Simulation summary

Formula	Space group	Functional	Remark	Magnetic moment per formula unit [μB]
Bi3GaPoTe4	P3m1	r²SCAN+D4	-	0.00
V4IBr7	P3m1	HSE06+D3(BJ)	not the ground state	12.0